## SrLa2Rh9 (R-3m)
DFT-r2SCAN results
reflectance (450 nm): 58 %
reflectance (550 nm): 64 %
reflectance (633 nm): 66 %
reflectance (650 nm): 65 %

## CaPt3O4 (Pm-3n)
DFT-r2SCAN results
reflectance (450 nm): 29 %
reflectance (550 nm): 39 %
reflectance (633 nm): 38 %
reflectance (650 nm): 39 %

## Mg2Rh4InSn (P4/mmm)
DFT-r2SCAN results
reflectance (450 nm): 48 %
reflectance (550 nm): 55 %
reflectance (633 nm): 53 %
reflectance (650 nm): 53 %

## HfCo2Ga3 (P6/mmm)
DFT-r2SCAN results
reflectance (450 nm): 42 %
reflectance (550 nm): 44 %
reflectance (633 nm): 51 %
reflectance (650 nm): 52 %

## Sr3Pd3Zn2 (Cmcm)
DFT-r2SCAN results
reflectance (450 nm): 45 %
reflectance (550 nm): 55 %
reflectance (633 nm): 58 %
reflectance (650 nm): 58 %

## LaAuSn2 (Immm)
DFT-r2SCAN results
reflectance (450 nm): 55 %
reflectance (550 nm): 52 %
reflectance (633 nm): 53 %
reflectance (650 nm): 53 %

## InGa2 (P63/mmc)
DFT-r2SCAN results
reflectance (450 nm): 92 %
reflectance (550 nm): 92 %
reflectance (633 nm): 92 %
reflectance (650 nm): 91 %

## Hf2Ti2C3 (C2/m)
DFT-r2SCAN results
reflectance (450 nm): 43 %
reflectance (550 nm): 42 %
reflectance (633 nm): 42 %
reflectance (650 nm): 43 %

## CuPdTe3 (P21/m)
r²SCAN+rVV10 results
reflectance (450 nm): 58 %
reflectance (550 nm): 66 %
reflectance (633 nm): 66 %
reflectance (650 nm): 66 %

## Y2Al2Sn (Cmmm)
DFT-r2SCAN results
reflectance (450 nm): 55 %
reflectance (550 nm): 55 %
reflectance (633 nm): 60 %
reflectance (650 nm): 60 %

## SrMg2PtAu (I4mm)
DFT-r2SCAN results
reflectance (450 nm): 48 %
reflectance (550 nm): 67 %
reflectance (633 nm): 65 %
reflectance (650 nm): 63 %

## CaY6S8 (Fm-3m)
DFT-r2SCAN results
reflectance (450 nm): 5 %
reflectance (550 nm): 10 %
reflectance (633 nm): 52 %
reflectance (650 nm): 59 %

## LaRhZn2 (Cmcm)
DFT-r2SCAN results
reflectance (450 nm): 51 %
reflectance (550 nm): 53 %
reflectance (633 nm): 53 %
reflectance (650 nm): 54 %

## CoNiIr2 (C2/m)
DFT-r2SCAN results
reflectance (450 nm): 67 %
reflectance (550 nm): 68 %
reflectance (633 nm): 71 %
reflectance (650 nm): 72 %

## Pd3Ga2S2 (R-3m)
DFT-r2SCAN results
reflectance (450 nm): 39 %
reflectance (550 nm): 41 %
reflectance (633 nm): 46 %
reflectance (650 nm): 48 %

## SrPt12B6 (R-3m)
DFT-r2SCAN results
reflectance (450 nm): 48 %
reflectance (550 nm): 52 %
reflectance (633 nm): 52 %
reflectance (650 nm): 53 %

## Fe5Ge (Cmmm)
DFT-r2SCAN results
reflectance (450 nm): 50 %
reflectance (550 nm): 52 %
reflectance (633 nm): 56 %
reflectance (650 nm): 57 %

## Ho5Ge3C (P63/mcm)
DFT-r2SCAN results
reflectance (450 nm): 43 %
reflectance (550 nm): 43 %
reflectance (633 nm): 40 %
reflectance (650 nm): 40 %

## Cu3Au8Al2 (C2/m)
DFT-r2SCAN results
reflectance (450 nm): 55 %
reflectance (550 nm): 62 %
reflectance (633 nm): 67 %
reflectance (650 nm): 68 %

## Nb2WMn (P4/mmm)
DFT-r2SCAN results
reflectance (450 nm): 57 %
reflectance (550 nm): 59 %
reflectance (633 nm): 62 %
reflectance (650 nm): 62 %

## SrAu2ZnIn (I-4m2)
DFT-r2SCAN results
reflectance (450 nm): 63 %
reflectance (550 nm): 69 %
reflectance (633 nm): 71 %
reflectance (650 nm): 70 %

## Ta4GeC2Sb (P-6m2)
DFT-r2SCAN results
reflectance (450 nm): 50 %
reflectance (550 nm): 53 %
reflectance (633 nm): 57 %
reflectance (650 nm): 58 %

## NbW4Mo5 (P4/mmm)
DFT-r2SCAN results
reflectance (450 nm): 56 %
reflectance (550 nm): 54 %
reflectance (633 nm): 58 %
reflectance (650 nm): 59 %

## LaYAuSi3 (Fmmm)
DFT-r2SCAN results
reflectance (450 nm): 45 %
reflectance (550 nm): 48 %
reflectance (633 nm): 53 %
reflectance (650 nm): 53 %

## BaIrSn (C2/m)
DFT-r2SCAN results
reflectance (450 nm): 42 %
reflectance (550 nm): 45 %
reflectance (633 nm): 46 %
reflectance (650 nm): 46 %

## La3PtIn11 (P4/mmm)
DFT-r2SCAN results
reflectance (450 nm): 63 %
reflectance (550 nm): 70 %
reflectance (633 nm): 71 %
reflectance (650 nm): 70 %

## Hf5ZrC4 (C2/m)
DFT-r2SCAN results
reflectance (450 nm): 38 %
reflectance (550 nm): 42 %
reflectance (633 nm): 48 %
reflectance (650 nm): 49 %

## RbZn13 (Fm-3c)
DFT-r2SCAN results
reflectance (450 nm): 70 %
reflectance (550 nm): 68 %
reflectance (633 nm): 70 %
reflectance (650 nm): 71 %

## Ca2PtAlO6 (P21/c)
DFT-r2SCAN results
reflectance (450 nm): 17 %
reflectance (550 nm): 12 %
reflectance (633 nm): 10 %
reflectance (650 nm): 9 %

## V2PtGe (P4/mmm)
DFT-r2SCAN results
reflectance (450 nm): 48 %
reflectance (550 nm): 51 %
reflectance (633 nm): 53 %
reflectance (650 nm): 53 %

## PdPtAgIn (F-43m)
DFT-r2SCAN results
reflectance (450 nm): 49 %
reflectance (550 nm): 57 %
reflectance (633 nm): 61 %
reflectance (650 nm): 62 %

## BaNiZnGa2 (P4/mmm)
DFT-r2SCAN results
reflectance (450 nm): 56 %
reflectance (550 nm): 60 %
reflectance (633 nm): 58 %
reflectance (650 nm): 57 %